Calculated properties

When intermetallic Sc2Ti3Sn4 (P2_1/c) is calculated with r2SCAN, the electron occupation of the 3d subshell per scandium atom is 1.9, the mean energy of the filled scandium 3d states measured from the Fermi level is -1.66 eV, the electron occupation of the 3d subshell per titanium atom is 2.9, the mean energy of the filled titanium 3d states measured from the Fermi level is -1.42 eV, the electron occupation of the 5s subshell per tin atom is 1.4 and the mean energy of the filled tin 5s states measured from the Fermi level is -7.86 eV. When CsBaTiF6 (cesium barium titanium fluoride) (Imma) is calculated with r2SCAN+U, the electron occupation of the 2p subshell per fluorine atom is 5.7 and the centroid of the occupied F 2p PDOS (E_VBM = 0) is -5.23 eV. We ran r2SCAN on C14 NbCo2 (P63/mmc) and found that its electron occupation of the 4d subshell per niobium atom is 4.4, its mean energy of the filled niobium 4d states measured from the Fermi level is -2.22 eV, its electron occupation of the 3d subshell per cobalt atom is 7.7 and its mean energy of the filled cobalt 3d states measured from the Fermi level is -2.78 eV. We ran r2SCAN on EuMnOSe (Cmc2_1) and found that its electron occupation of the 5d subshell per europium atom is 1.1, its centroid of the occupied Eu 5d PDOS (E_VBM = 0) is -4.61 eV, its electron occupation of the 4f subshell per europium atom is 6.9, its centroid of the occupied Eu 4f PDOS (E_VBM = 0) is -0.15 eV, its electron occupation of the 3d subshell per manganese atom is 5.3 and its centroid of the occupied Mn 3d PDOS (E_VBM = 0) is -3.86 eV. We ran r2SCAN on intermetallic BaMgAu2Ga (I-4m2) and found that its electron occupation of the 4p subshell per gallium atom is 2.8 and its mean energy of the filled gallium 4p states measured from the Fermi level is -2.86 eV. We ran r2SCAN on LaFeGeN (P4/nmm) and found that its electron occupation of the 5d subshell per lanthanum atom is 1.6, its mean energy of the filled lanthanum 5d states measured from the Fermi level is -3.14 eV, its electron occupation of the 4f subshell per lanthanum atom is 0.2, its mean energy of the filled lanthanum 4f states measured from the Fermi level is -2.28 eV, its electron occupation of the 3d subshell per iron atom is 6.8 and its mean energy of the filled iron 3d states measured from the Fermi level is -2.51 eV. We ran r2SCAN on intermetallic Ca4ScSn3 (I4/mcm) and found that its electron occupation of the 3d subshell per scandium atom is 1.7, its mean energy of the filled scandium 3d states measured from the Fermi level is -1.57 eV, its electron occupation of the 5s subshell per tin atom is 1.6, its mean energy of the filled tin 5s states measured from the Fermi level is -7.12 eV, its electron occupation of the 5p subshell per tin atom is 4.1 and its mean energy of the filled tin 5p states measured from the Fermi level is -1.69 eV. We ran r2SCAN on G-Pr2Si2O7 and found that its electron occupation of the 5d subshell per praseodymium atom is 1.1, its centroid of the occupied Pr 5d PDOS (E_VBM = 0) is -2.39 eV, its electron occupation of the 3p subshell per silicon atom is 0.9, its centroid of the occupied Si 3p PDOS (E_VBM = 0) is -3.61 eV, its electron occupation of the 2p subshell per oxygen atom is 5.0 and its centroid of the occupied O 2p PDOS (E_VBM = 0) is -1.97 eV. We ran r2SCAN+rVV10 on C14H12N4PbS2 (Pc) and found that its electron occupation of the 6s subshell per lead atom is 1.9, its centroid of the occupied Pb 6s PDOS (E_VBM = 0) is -5.83 eV, its electron occupation of the 6p subshell per lead atom is 1.2, its centroid of the occupied Pb 6p PDOS (E_VBM = 0) is -3.32 eV, its electron occupation of the 2p subshell per carbon atom is 2.7 and its centroid of the occupied C 2p PDOS (E_VBM = 0) is -4.87 eV. We ran r2SCAN+rVV10 on Y3Sb2Se (P-3m1) and found that its electron occupation of the 4p subshell per selenium atom is 4.7 and its mean energy of the filled selenium 4p states measured from the Fermi level is -4.99 eV. We ran r2SCAN+rVV10 on TlSr5I5 (thallium strontium iodide) (C2/m) and found that its electron occupation of the 6s subshell per thallium atom is 1.6, its centroid of the occupied Tl 6s PDOS (E_VBM = 0) is -5.99 eV, its electron occupation of the 6p subshell per thallium atom is 4.3, its centroid of the occupied Tl 6p PDOS (E_VBM = 0) is -0.34 eV, its electron occupation of the 5p subshell per iodine atom is 5.7 and its centroid of the occupied I 5p PDOS (E_VBM = 0) is -4.90 eV. When intermetallic W5NiIr4 (P4/mmm) is calculated with r2SCAN, the electron occupation of the 5d subshell per tungsten atom is 4.9, the mean energy of the filled tungsten 5d states measured from the Fermi level is -3.27 eV, the electron occupation of the 3d subshell per nickel atom is 8.7, the mean energy of the filled nickel 3d states measured from the Fermi level is -2.43 eV, the electron occupation of the 5d subshell per iridium atom is 7.8 and the mean energy of the filled iridium 5d states measured from the Fermi level is -3.77 eV. We ran r2SCAN+rVV10 on C17H20AlNS (P-1) and found that its electron occupation of the 2p subshell per nitrogen atom is 3.6, its centroid of the occupied N 2p PDOS (E_VBM = 0) is -5.10 eV, its electron occupation of the 1s subshell per hydrogen atom is 0.8, its centroid of the occupied H 1s PDOS (E_VBM = 0) is -5.49 eV, its electron occupation of the 3p subshell per aluminum atom is 1.2 and its centroid of the occupied Al 3p PDOS (E_VBM = 0) is -3.19 eV. We ran r2SCAN on YZrSn (P4/nmm) and found that its electron occupation of the 5p subshell per tin atom is 3.2 and its mean energy of the filled tin 5p states measured from the Fermi level is -2.22 eV. We ran r2SCAN on intermetallic Mg12In3Sn (P4/mmm) and found that its electron occupation of the 5p subshell per tin atom is 4.2 and its mean energy of the filled tin 5p states measured from the Fermi level is -2.75 eV. We ran r2SCAN on CdAs2O6 (P-31m) and found that its electron occupation of the 2p subshell per oxygen atom is 5.0 and its centroid of the occupied O 2p PDOS (E_VBM = 0) is -2.46 eV. We ran r2SCAN on KSr2TaO5 (Immm) and found that its electron occupation of the 3p subshell per potassium atom is 6.0, its centroid of the occupied K 3p PDOS (E_VBM = 0) is -12.40 eV, its electron occupation of the 5d subshell per tantalum atom is 2.4, its centroid of the occupied Ta 5d PDOS (E_VBM = 0) is -3.30 eV, its electron occupation of the 2p subshell per oxygen atom is 5.1 and its centroid of the occupied O 2p PDOS (E_VBM = 0) is -1.74 eV. When Sr3LaV3O12 (strontium lanthanum vanadium oxide) (Cm) is calculated with r2SCAN, the electron occupation of the 5d subshell per lanthanum atom is 1.1, the centroid of the occupied La 5d PDOS (E_VBM = 0) is -2.59 eV, the electron occupation of the 4f subshell per lanthanum atom is 0.2, the centroid of the occupied La 4f PDOS (E_VBM = 0) is -1.69 eV, the electron occupation of the 3d subshell per vanadium atom is 3.0 and the centroid of the occupied V 3d PDOS (E_VBM = 0) is -2.89 eV. When La6SiSe3S2 (C2/m) is calculated with r2SCAN+rVV10, the electron occupation of the 5d subshell per lanthanum atom is 2.1, the electron occupation of the 4f subshell per lanthanum atom is 0.2, the mean energy of the filled lanthanum 4f states measured from the Fermi level is -2.28 eV, the electron occupation of the 3p subshell per silicon atom is 2.9, the mean energy of the filled silicon 3p states measured from the Fermi level is -1.49 eV and the electron occupation of the 4p subshell per selenium atom is 4.5. We ran r2SCAN on MgNi6P4 (P-6m2) and found that its electron occupation of the 3d subshell per nickel atom is 8.8, its mean energy of the filled nickel 3d states measured from the Fermi level is -2.72 eV, its electron occupation of the 3p subshell per phosphorus atom is 4.0 and its mean energy of the filled phosphorus 3p states measured from the Fermi level is -5.39 eV. We ran r2SCAN on BaAlTaO5 (C2/c) and found that its electron occupation of the 5p subshell per barium atom is 5.9, its centroid of the occupied Ba 5p PDOS (E_VBM = 0) is -9.83 eV, its electron occupation of the 3p subshell per aluminum atom is 0.7, its centroid of the occupied Al 3p PDOS (E_VBM = 0) is -3.06 eV, its electron occupation of the 5d subshell per tantalum atom is 2.3 and its centroid of the occupied Ta 5d PDOS (E_VBM = 0) is -3.48 eV. When AgZn4Ga5 (C2/m) is calculated with r2SCAN, the electron occupation of the 4d subshell per silver atom is 9.8, the mean energy of the filled silver 4d states measured from the Fermi level is -5.65 eV, the electron occupation of the 3d subshell per zinc atom is 10, the mean energy of the filled zinc 3d states measured from the Fermi level is -7.84 eV, the electron occupation of the 4s subshell per gallium atom is 1.3 and the mean energy of the filled gallium 4s states measured from the Fermi level is -5.95 eV. When intermetallic Ba3Rh2In (P2_1/c) is calculated with r2SCAN, the electron occupation of the 5p subshell per indium atom is 2.4 and the mean energy of the filled indium 5p states measured from the Fermi level is -1.83 eV. We ran r2SCAN on intermetallic BaMg6Sn2 (P4/mmm) and found that its electron occupation of the 5p subshell per barium atom is 6.0, its mean energy of the filled barium 5p states measured from the Fermi level is -14.06 eV, its electron occupation of the 5s subshell per tin atom is 1.7, its mean energy of the filled tin 5s states measured from the Fermi level is -7.36 eV, its electron occupation of the 5p subshell per tin atom is 4.0 and its mean energy of the filled tin 5p states measured from the Fermi level is -2.22 eV. We ran r2SCAN+rVV10 on Na3CeSn2Se6 (sodium cerium tin selenide) (C2/m) and found that its electron occupation of the 4p subshell per selenium atom is 4.7 and its mean energy of the filled selenium 4p states measured from the Fermi level is -2.48 eV. We ran r2SCAN+rVV10 on monoclinic TlGaS2 and found that its electron occupation of the 3p subshell per sulfur atom is 4.6 and its centroid of the occupied S 3p PDOS (E_VBM = 0) is -2.50 eV. We ran r2SCAN+rVV10 on Tl3La2TbS6 (thallium lanthanum terbium sulfide) (C2/m) and found that its electron occupation of the 6s subshell per thallium atom is 1.9, its centroid of the occupied Tl 6s PDOS (E_VBM = 0) is -4.34 eV, its electron occupation of the 6p subshell per thallium atom is 0.9, its electron occupation of the 5d subshell per lanthanum atom is 1.7, its electron occupation of the 4f subshell per lanthanum atom is 0.2 and its centroid of the occupied La 4f PDOS (E_VBM = 0) is -1.72 eV. When Nb2NiGe2 (niobium nickel germanide) (C2/m) is calculated with r2SCAN, the electron occupation of the 4d subshell per niobium atom is 4.4, the mean energy of the filled niobium 4d states measured from the Fermi level is -2.69 eV, the electron occupation of the 3d subshell per nickel atom is 8.9, the mean energy of the filled nickel 3d states measured from the Fermi level is -2.60 eV, the electron occupation of the 4s subshell per germanium atom is 1.3 and the mean energy of the filled germanium 4s states measured from the Fermi level is -10.06 eV. When ordered ScTe0.5Se0.5 (R-3m) is calculated with r2SCAN, the electron occupation of the 3d subshell per scandium atom is 2.0, the mean energy of the filled scandium 3d states measured from the Fermi level is -2.90 eV, the electron occupation of the 5s subshell per tellurium atom is 1.7, the mean energy of the filled tellurium 5s states measured from the Fermi level is -12.58 eV, the electron occupation of the 5p subshell per tellurium atom is 4.7 and the mean energy of the filled tellurium 5p states measured from the Fermi level is -4.15 eV. We ran r2SCAN on Sr2Pt4Zn3Si (P-4m2) and found that its electron occupation of the 5d subshell per platinum atom is 9.3, its mean energy of the filled platinum 5d states measured from the Fermi level is -3.34 eV, its electron occupation of the 3d subshell per zinc atom is 10, its mean energy of the filled zinc 3d states measured from the Fermi level is -7.29 eV, its electron occupation of the 3p subshell per silicon atom is 3.1 and its mean energy of the filled silicon 3p states measured from the Fermi level is -3.73 eV. When Sr3PoSe2 (P-3m1) is calculated with r2SCAN+rVV10, the electron occupation of the 6p subshell per polonium atom is 5.4, the centroid of the occupied Po 6p PDOS (E_VBM = 0) is -1.30 eV, the electron occupation of the 4p subshell per selenium atom is 5.4 and the centroid of the occupied Se 4p PDOS (E_VBM = 0) is -2.11 eV. We ran r2SCAN on ZrNb2B6 (zirconium niobium boride) (P6/mmm) and found that its electron occupation of the 4d subshell per zirconium atom is 3.0, its mean energy of the filled zirconium 4d states measured from the Fermi level is -4.52 eV, its electron occupation of the 4d subshell per niobium atom is 4.1, its mean energy of the filled niobium 4d states measured from the Fermi level is -4.29 eV, its electron occupation of the 2p subshell per boron atom is 2.5 and its mean energy of the filled boron 2p states measured from the Fermi level is -5.82 eV.